Simulation summary

When Mo<sub>3</sub>Ta (P4/nmm) is calculated with PET-OMAD-S (machine-learned potential), the volume of the conventional unit cell is 126.7 Å³ and the number of formula units Z is 2.
When Cu3AuAg (C2/c) is calculated with DFT (PBEsol), the unit cell volume (20 atoms) is 273.1 Å³.
When CuMnO2 (C2/m) is calculated with hybrid DFT (HSE06), the conventional cell volume is 93.04 Å³ and the number of formula units Z is 2.
When CuO (P4<sub>2</sub>/mmc) is calculated with PET-OMAD-S (machine-learned potential), the volume of the unit cell is 42.69 Å³ and the number of atoms in the cell is 4.
We ran DFT (r2SCAN) on InPd<sub>2</sub>Er<sub>2</sub> (P4/mbm) and found that its cell volume V is 212.1 Å³ and its number of formula units Z is 2.
We ran DFT (r2SCAN) on Ni<sub>3</sub>Co<sub>2</sub>CaP<sub>3</sub> (Cmcm) and found that its cell volume is 460.1 Å³ and its number of formula units Z is 4.
We ran r2SCAN+rVV10 on SnCoAs (Pmn2<sub>1</sub>) and found that its volume of the unit cell (Z = 2) is 104.6 Å³.
When PbCu2S3 (Cmc21) is calculated with DFT (r2SCAN), the unit cell volume is 508.8 Å³ and the number of formula units Z is 4.
We ran DFT (PBE) on PbLi<sub>2</sub>GeS<sub>4</sub> (I-42m) and found that its unit-cell volume is 341.6 Å³ and its number of formula units Z is 2.
When Li2HfCoP2 (P-4m2) is calculated with AM05, the unit cell volume is 93.90 Å³ and the number of formula units Z is 1.
We ran WC on SrTe3 (P4/mbm) and found that its volume of the conventional unit cell is 248.7 Å³ and its number of atoms in the cell is 8.
When Nb2WCN2 (P3m1) is calculated with DFT (PBE), the conventional cell volume (Z = 1) is 65.04 Å³.
We ran DFT (r2SCAN) on Au<sub>5</sub>Ir<sub>2</sub>Ba<sub>12</sub> (C2/m) and found that its unit cell volume (Z = 2) is 1606 Å³.
When TiO<sub>2</sub> (P3<sub>2</sub>21) is calculated with rigid-ion Morse (force field), the volume of the conventional unit cell is 172.7 Å³ and the number of formula units Z is 3.
When HgZn<sub>4</sub>MgO<sub>6</sub> (C2) is calculated with DFT (PBEsol), the cell volume is 250.8 Å³ and the number of atoms in the cell is 24.
We ran MS2 on L12 Ni<sub>3</sub>Ge and found that its volume of the unit cell (Z = 1) is 43.45 Å³.